* ZrSiO4 (space group I41/amd), Al on Si's site next to N on O's site: PBE0 (remark: Al_Si–N_O(+6) has rearranged away from the named sites; Al_Si–N_O(+6) may not be converged; N_O(+5) can rearrange into a lower defect; N_O(+5) may not be converged; the host may rearrange around N_O(+5)) binding energy Eb for Al_Si¹⁺ + N_O⁵⁺ ⇌ (Al_Si-N_O)⁶⁺ (energy cost of separating the pair) 5.52 eV
* BaIn2Se2S2 (space group Cccm), electrons: HSE06 + spin-orbit coupling thermopower at 600 K for a doping level of 1e+18 cm⁻³ -476 μV K⁻¹, thermopower at 600 K for a doping level of 1e+19 cm⁻³ -289 μV K⁻¹, thermopower at 600 K for a doping level of 1e+20 cm⁻³ -161 μV K⁻¹